{"compound": "MgNi4O8", "space_group": "R-3m", "system": "temperature: 300, mass of: Mg, mass: 58.7", "method": "Boltzmann equation in the hybrid HSE06, with Mg's mass set to 58.7", "remark": "without scattering by spins, k-mesh untested", "κL along b at 300 K (BTE, HSE06, one element's mass modified) [W/m·K]": 30.55, "κph parallel to c at 300 K from the Peierls–Boltzmann equation at the HSE06 level, with one element assigned a different mass [W/m·K]": 8.04}